Simulation summary

At the r²SCAN level, Y2Pt3Si5 in Ibam, no. 72 shows a density of states at the Fermi level with spin-orbit coupling of 0.23 per eV per atom and a SOC-corrected cohesive energy of 5.70 eV per atom. According to r²SCAN, Ni2Rh3Ir2 in P-1, no. 2 has a density of states at the Fermi level with spin-orbit coupling of 1.25 per eV per atom and a SOC-corrected cohesive energy of 5.38 eV per atom. According to r²SCAN, MgZr2Au in P4mm, no. 99 has a density of states at the Fermi level with spin-orbit coupling of 0.39 per eV per atom. According to r²SCAN, PdPt2Zn4 in I4/mmm, no. 139 has a density of states at the Fermi level with spin-orbit coupling of 0.23 per eV per atom. According to r²SCAN, Ce3ReN6 in Cmc21, no. 36 has a density of states at the Fermi level with spin-orbit coupling of 0.87 per eV per atom. At the r²SCAN level, La8IrAg2 in C2/m, no. 12 shows a density of states at the Fermi level with spin-orbit coupling of 0.96 per eV per atom. According to r²SCAN, Lu5Pb3 in P63/mcm, no. 193 has a density of states at the Fermi level with spin-orbit coupling of 0.50 per eV per atom. According to r2SCAN+rVV10, LaRhSb2 in P4/nmm, no. 129 has a density of states at the Fermi level with spin-orbit coupling of 0.62 per eV per atom. According to r²SCAN, YScSb in P4/nmm, no. 129 has a density of states at the Fermi level with spin-orbit coupling of 0.63 per eV per atom. At the r²SCAN level, LaNiZnSn2 in P4/nmm, no. 129 shows a density of states at the Fermi level with spin-orbit coupling of 0.37 per eV per atom. According to r2SCAN+rVV10, Na2Mn2TiTe6 in C2/m has a density of states at the Fermi level with spin-orbit coupling of 0.35 per eV per atom. According to r²SCAN, Cu5Au in Cmmm, no. 65 has a density of states at the Fermi level with spin-orbit coupling of 0.30 per eV per atom.